Calculations on copper nickel fluoride (CuNi2F6) (space group P4_2/mnm) with r2SCAN+U yield a mean Bader basin volume (Cu) of 8.8 Å³, a mean Bader basin volume (Ni) of 8.8 Å³ and a mean Bader basin volume (F) of 12.3 Å³.
With r2SCAN+rVV10, we obtain for cesium lithium thallium bromide (CsLiTl2Br8) (space group R32) a mean Bader basin volume (Cs) of 39.5 Å³, a mean Bader basin volume (Li) of 4.5 Å³, a mean Bader basin volume (Tl) of 24.3 Å³ and a mean Bader basin volume (Br) of 38.9 Å³.
Calculations on intermetallic HfTiPdCu (space group P4mm) with r2SCAN meta-GGA yield a states at the Fermi level per eV per atom of its element (Hf 5d) of 0.55, a states at the Fermi level per eV per atom of its element (Ti 3d) of 0.84, a states at the Fermi level per eV per atom of its element (Pd 4d) of 0.12 and a states at the Fermi level per eV per atom of its element (Cu 3d) of 0.046.
Calculations on intermetallic YScInGa (space group F-43m) with r2SCAN meta-GGA yield an electrons per atom (filled shells, Y 4d) of 2.3, a band centre from the Fermi level (filled shells, Y 4d) of -2.40 eV, an electrons per atom (filled shells, Sc 3d) of 1.8, a band centre from the Fermi level (filled shells, Sc 3d) of -1.60 eV, an electrons per atom (filled shells, In 5s) of 1.2 and a band centre from the Fermi level (filled shells, In 5s) of -6.13 eV.